Formula, Symmetry, System, Method, Computed band gap [eV]
triclinic Mn1 O24 P6 Ti5, "P1, #1", -, r²SCAN+U, 0.9
monoclinic O5 Sb2 Si1, "C2/c, #15", -, HSE06 hybrid DFT, 4.6
trigonal Ga1 H1 Si1 Sr1, "P3m1, #156", -, TASK, 1.1
Zr0.852Te0.148Se2, "P-3m1, #164", randomly substituted solid solution, HSE06 hybrid DFT, 1.2